Computed values

TiTa2Mo5 (space group I4/mmm, No. 139) | r2SCAN | second-order elastic constant C11 387 GPa | second-order elastic constant C12 160 GPa | second-order elastic constant C13 160 GPa | second-order elastic constant C33 385 GPa | second-order elastic constant C44 55.8 GPa | second-order elastic constant C66 57.7 GPa
Pb3O2Br2 (space group Pnma) | r²SCAN+rVV10 | second-order elastic constant C11 47.9 GPa | second-order elastic constant C12 17.4 GPa | second-order elastic constant C13 15.8 GPa | second-order elastic constant C22 82.6 GPa | second-order elastic constant C23 10.9 GPa | second-order elastic constant C33 42.0 GPa